We ran hybrid DFT (HSE06) on W4Nb3 [I4/mmm] and found that its density of states N(E) averaged over approximately E_F ± 0.2 eV is 0.508 states/eV per atom.
When D1a MoNi₄ (under biaxial strain of +3% in the (001) plane, other dimensions fixed) is calculated with hybrid DFT (HSE06), the density of states N(E) averaged over approximately E_F ± 0.2 eV is 0.606 states/eV per atom, the elastic strain energy is 29.82 meV atom⁻¹ and the average in-plane stress (σ_xx + σ_yy)/2 (tensile > 0) is 13.14 GPa.
When Cu₃Al [Pmm2] is calculated with DFT-LDA, the density of states N(E) averaged over approximately E_F ± 0.2 eV is 0.276 states/eV per atom and the average electron speed at the Fermi level is 9.319 10⁵ m/s.
When Tl₂CuSbS₄ [I4̄2m] is calculated with DFT (r2SCAN), the density of states N(E) averaged over approximately E_F ± 0.2 eV is 0.137 states/eV per atom.
When NiGe [P4/nmm] is calculated with DFT-LDA, the density of states N(E) averaged over approximately E_F ± 0.2 eV is 0.333 states/eV per atom and the average electron speed at the Fermi level is 5.650 10⁵ m/s.
When SnGe [Imm2] is calculated with DFT (PBEsol), the density of states N(E) averaged over approximately E_F ± 0.2 eV is 0.049 states/eV per atom.
We ran rMS-RPBEl on Zr2AlC [P63/mmc] (on the lattice of Ti2AlC) and found that its density of states N(E) averaged over approximately E_F ± 0.2 eV is 0.632 states/eV per atom.
We ran DFT (r2SCAN) on La₂Ni₂Ga [Immm] and found that its density of states N(E) averaged over approximately E_F ± 0.2 eV is 0.698 states/eV per atom, its Hill-averaged shear modulus G_H is 24.74 GPa, its Young's modulus (Voigt–Reuss–Hill average) is 67.22 GPa, its ν (Hill average) is 0.359, its polycrystalline P-wave velocity is 3.857 km s⁻¹ and its v_t (polycrystal) is 1.810 km s⁻¹.
When CrNi₃S₄ [P4̄3m] is calculated with DFT (PBEsol), the density of states N(E) averaged over approximately E_F ± 0.2 eV is 1.060 states/eV per atom, the spin polarization near the Fermi level is -8.76 %, the Hill-averaged shear modulus G_H is 10.49 GPa, the Young's modulus (Voigt–Reuss–Hill average) is 29.84 GPa, the single-crystal elastic constant C11 is 123.1 GPa and the single-crystal elastic constant C12 is 34.42 GPa.
When Pd₄Cu₃Ge [I4/mmm] is calculated with DFT-LDA, the density of states N(E) averaged over approximately E_F ± 0.2 eV is 0.327 states/eV per atom.
We ran DFT (PBEsol) on Ta₄CoSi [I422] and found that its density of states N(E) averaged over approximately E_F ± 0.2 eV is 0.884 states/eV per atom, its Hill-averaged shear modulus G_H is 105.0 GPa, its Young's modulus (Voigt–Reuss–Hill average) is 274.0 GPa, its single-crystal elastic constant C11 is 356.2 GPa, its single-crystal elastic constant C12 is 192.2 GPa and its single-crystal elastic constant C13 is 158.8 GPa.
We ran HISS on CoCu₂Pd₂ [P3m1] (under an applied pressure of 16 GPa) and found that its density of states N(E) averaged over approximately E_F ± 0.2 eV is 0.230 states/eV per atom, its spin polarization near the Fermi level is -24.37 % and its largest on-site spin moment is 2.145 Bohr magnetons.
When CaAlIn5 [P4/mmm] is calculated with DFT (PBEsol), the density of states N(E) averaged over approximately E_F ± 0.2 eV is 0.358 states/eV per atom, the Hill-averaged shear modulus G_H is 14.32 GPa, the Young's modulus (Voigt–Reuss–Hill average) is 38.86 GPa, the single-crystal elastic constant C11 is 69.43 GPa, the single-crystal elastic constant C12 is 28.91 GPa and the single-crystal elastic constant C13 is 37.78 GPa.
We ran MGGAC on Ir₇Pd₂ [P6̄2m] (constrained to the Ni₇Pd₂ lattice) and found that its density of states N(E) averaged over approximately E_F ± 0.2 eV is 0.964 states/eV per atom.
When the (001) facet of NbVSi [Pnma] (7.9 Å thick film) is calculated with hybrid DFT (HSE06) (remark: doubtful: the average over energy may be far from the value at the Fermi level itself, and can even change the other way), the density of states N(E) averaged over approximately E_F ± 0.2 eV is 0.412 states/eV per atom.
When Pt₂RhZn [Pmm2] is calculated with rSCAN, the density of states N(E) averaged over approximately E_F ± 0.2 eV is 1.192 states/eV per atom and the average electron speed at the Fermi level is 2.642 10⁵ m/s.